DFT results

Within r²SCAN, Eu5Cr2O12 (C2/m) is found to have a free-carrier plasma frequency of 0.53 eV, an rms Fermi velocity ⟨v_F²⟩^(1/2) of 0.74 ×10⁵ m/s, an electrical resistivity times electron MFP of 145 ×10⁻¹⁶ Ω m², a minimum plasma frequency of 0.19 eV, a maximum Drude plasma frequency of 0.64 eV and a product of resistivity and electron mean free path along the most favourable axis of 99.6 ×10⁻¹⁶ Ω m². amorphous (SiO2)0.526(CaO)0.421(P2O5)0.053 was studied in r²SCAN+rVV10 (remark: a learned potential made the glass), where its Born effective charge averaged over Ca atoms equals 2.37 e, its Born effective charge averaged over O atoms equals -1.72 e, its Born effective charge averaged over P atoms equals 3.30 e and its Born effective charge averaged over Si atoms equals 3.12 e.